ordered Nb4Mo0.5W0.5 [P-1] was studied in PET-OMat-S (machine-learned potential), where its GH equals 21.58 GPa, its Hill Young's modulus EH equals 62.33 GPa, its frequency of the highest optical mode at Γ in the computed cell equals 212.3 1/cm, its enthalpy of mixing ΔH_mix from the I4/m end members Nb4Mo and Nb4W equals -0.159 meV/atom, its Poisson's ratio (Hill) equals 0.444 and its longitudinal wave speed cL in a polycrystal equals 4.742 km/s. CdZn5Se3Te3 [P3m1] was studied in Stillinger-Weber (force field), where its GH equals 27.98 GPa, its Hill Young's modulus EH equals 73.75 GPa, its second-order elastic constant C11 equals 113.3 GPa, its second-order elastic constant C12 equals 53.95 GPa, its second-order elastic constant C13 equals 43.07 GPa and its second-order elastic constant C33 equals 103.2 GPa. Within PET-OMat-S (machine-learned potential), CsKTeSe [P3m1] is found to have a GH of 5.81 GPa, a Hill Young's modulus EH of 14.91 GPa, a second-order elastic constant C11 of 21.12 GPa, a second-order elastic constant C12 of 11.05 GPa, a second-order elastic constant C13 of 6.37 GPa and a second-order elastic constant C33 of 16.20 GPa. Hf3Ga2 [P4/mbm] was studied in PET-OMat-S (machine-learned potential), where its GH equals 66.08 GPa, its Hill Young's modulus EH equals 168.0 GPa, its second-order elastic constant C11 equals 218.6 GPa, its second-order elastic constant C12 equals 65.27 GPa, its second-order elastic constant C13 equals 100.7 GPa and its second-order elastic constant C33 equals 141.3 GPa. Ba3Zn2O5 [Immm] was studied in PBEsol, where its GH equals 38.60 GPa, its Hill Young's modulus EH equals 101.5 GPa, its Poisson's ratio (Hill) equals 0.314, its longitudinal wave speed cL in a polycrystal equals 4.761 km/s and its transverse sound velocity vt of the polycrystalline aggregate equals 2.477 km/s. indium monoselenide [Cm] was studied in rev-vdW-DF2, where its GH equals 14.27 GPa, its Hill Young's modulus EH equals 36.13 GPa and its Poisson's ratio (Hill) equals 0.266. Within MACE-MPA-0 (machine-learned potential), Zr2PdCu3Al2 [P3m1] is found to have a GH of 58.25 GPa, a Hill Young's modulus EH of 152.1 GPa, a second-order elastic constant C11 of 205.4 GPa, a second-order elastic constant C12 of 98.84 GPa, a second-order elastic constant C13 of 83.67 GPa and a second-order elastic constant C33 of 229.9 GPa. Zr3Ti3Mn2CoPd3 [Cmm2] was studied in SevenNet-l3i5 (machine-learned potential), where its GH equals 28.05 GPa, its Hill Young's modulus EH equals 78.76 GPa, its frequency of the highest optical mode at Γ in the computed cell equals 228.4 1/cm, its enthalpy of mixing ΔH_mix from the P4mm end members ZrTiCoPd and ZrTiMnPd equals -10.96 meV/atom, its Poisson's ratio (Hill) equals 0.404 and its longitudinal wave speed cL in a polycrystal equals 4.743 km/s. Ba2AgAs [Fm-3m] was studied in MACE-MPA-0 (machine-learned potential), where its GH equals 12.88 GPa, its Hill Young's modulus EH equals 33.23 GPa, its second-order elastic constant C11 equals 47.36 GPa, its second-order elastic constant C12 equals 15.92 GPa, its second-order elastic constant C44 equals 11.27 GPa and its Poisson's ratio (Hill) equals 0.290. Ga6N2Sb3As [P1] was studied in PET-OMAD-S (machine-learned potential), where its GH equals 40.01 GPa, its Hill Young's modulus EH equals 101.2 GPa, its frequency of the highest optical mode at Γ in the computed cell equals 577.9 1/cm, its enthalpy of mixing ΔH_mix from the Imm2 end members Ga3NAs2 and Ga3NSb2 equals 10.79 meV/atom, its Poisson's ratio (Hill) equals 0.264 and its longitudinal wave speed cL in a polycrystal equals 4.572 km/s. strontium hexafluorogermanate [Fm-3m] was studied in PET-MAD-S 1.6 (machine-learned potential), where its GH equals 18.83 GPa, its Hill Young's modulus EH equals 50.75 GPa, its second-order elastic constant C11 equals 146.7 GPa, its second-order elastic constant C12 equals 9.68 GPa, its second-order elastic constant C44 equals 4.68 GPa and its Poisson's ratio (Hill) equals 0.347. Nb3C [Cmcm] was studied in PET-OMat-S (machine-learned potential), where its GH equals 81.45 GPa, its Hill Young's modulus EH equals 217.3 GPa, its Poisson's ratio (Hill) equals 0.334, its longitudinal wave speed cL in a polycrystal equals 6.308 km/s, its transverse sound velocity vt of the polycrystalline aggregate equals 3.148 km/s and its Debye temperature ΘD from the average sound velocity equals 429.4 K. Within MACE-MPA-0 (machine-learned potential), Sn6C5Si5 [P3m1] is found to have a GH of 31.78 GPa, a Hill Young's modulus EH of 85.80 GPa, a second-order elastic constant C11 of 129.6 GPa, a second-order elastic constant C12 of 69.49 GPa, a second-order elastic constant C13 of 76.74 GPa and a second-order elastic constant C33 of 158.7 GPa. Mg5Rh6Si [Cmmm] was studied in SevenNet-0 (machine-learned potential), where its GH equals 49.23 GPa, its Hill Young's modulus EH equals 133.8 GPa, its Poisson's ratio (Hill) equals 0.359, its longitudinal wave speed cL in a polycrystal equals 5.559 km/s, its transverse sound velocity vt of the polycrystalline aggregate equals 2.607 km/s and its Debye temperature ΘD from the average sound velocity equals 357.0 K. Within PET-OMat-S (machine-learned potential), LaYMn4Si4 [Cmmm] is found to have a GH of 68.12 GPa, a Hill Young's modulus EH of 171.5 GPa, a Poisson's ratio (Hill) of 0.259, a longitudinal wave speed cL in a polycrystal of 6.066 km/s, a transverse sound velocity vt of the polycrystalline aggregate of 3.461 km/s and a Debye temperature ΘD from the average sound velocity of 451.2 K. Within PET-MAD-S 1.6 (machine-learned potential), CoPbO6At [P312] is found to have a GH of 42.09 GPa, a Hill Young's modulus EH of 108.6 GPa, a second-order elastic constant C11 of 203.1 GPa, a second-order elastic constant C12 of 111.0 GPa, a second-order elastic constant C13 of 50.88 GPa and a second-order elastic constant C33 of 76.61 GPa. SrCrF6 [R-3] was studied in PET-OMat-S (machine-learned potential) (remark: doubtful: it relaxed to a cell whose proportions differ from the given one's by over 8%), where its GH equals 15.45 GPa, its Hill Young's modulus EH equals 35.67 GPa, its second-order elastic constant C11 equals 34.59 GPa, its second-order elastic constant C12 equals 0.75 GPa, its second-order elastic constant C13 equals 13.09 GPa and its second-order elastic constant C33 equals 35.00 GPa. Within optB88-vdW, copper(I) hexafluorophosphate [Fm-3m] is found to have a GH of 7.35 GPa, a Hill Young's modulus EH of 20.85 GPa, a second-order elastic constant C11 of 66.07 GPa, a second-order elastic constant C12 of 31.04 GPa and a second-order elastic constant C44 of 3.74 GPa. InAlO3 [P2_1/m] was studied in PBEsol, where its GH equals 63.22 GPa, its Hill Young's modulus EH equals 164.9 GPa, its Poisson's ratio (Hill) equals 0.304, its longitudinal wave speed cL in a polycrystal equals 6.697 km/s and its transverse sound velocity vt of the polycrystalline aggregate equals 3.550 km/s. Within PET-MAD-S 1.6 (machine-learned potential), Mg3Pt2PdGa3 [P-62m] is found to have a GH of 25.62 GPa, a Hill Young's modulus EH of 70.96 GPa, a second-order elastic constant C11 of 128.4 GPa, a second-order elastic constant C12 of 88.07 GPa, a second-order elastic constant C13 of 93.90 GPa and a second-order elastic constant C33 of 116.0 GPa. Within PET-OMat-S (machine-learned potential), Ga6P5Sb [P3m1] is found to have a GH of 40.73 GPa, a Hill Young's modulus EH of 101.5 GPa, a second-order elastic constant C11 of 121.3 GPa, a second-order elastic constant C12 of 42.86 GPa, a second-order elastic constant C13 of 30.27 GPa and a second-order elastic constant C33 of 149.5 GPa. Within PET-OMAD-S (machine-learned potential), LiAgAl2Se3Te [P1] is found to have a GH of 16.70 GPa, a Hill Young's modulus EH of 44.42 GPa, a frequency of the highest optical mode at Γ in the computed cell of 357.6 1/cm, an enthalpy of mixing ΔH_mix from the C2 end members Li2Al2Se3Te and Ag2Al2Se3Te of -3.430 meV/atom, a Poisson's ratio (Hill) of 0.330 and a longitudinal wave speed cL in a polycrystal of 3.844 km/s. TaRu7 [Fm-3m] was studied in PET-MAD-S 1.6 (machine-learned potential), where its GH equals 123.7 GPa, its Hill Young's modulus EH equals 318.6 GPa, its second-order elastic constant C11 equals 340.3 GPa, its second-order elastic constant C12 equals 204.8 GPa, its second-order elastic constant C44 equals 185.0 GPa and its Poisson's ratio (Hill) equals 0.288. CaGeF6 [Fm-3m] was studied in PET-MAD-S 1.6+D3(BJ) (machine-learned potential), where its GH equals 25.82 GPa, its Hill Young's modulus EH equals 68.47 GPa, its second-order elastic constant C11 equals 175.5 GPa, its second-order elastic constant C12 equals 10.53 GPa, its second-order elastic constant C44 equals 8.64 GPa and its Poisson's ratio (Hill) equals 0.326.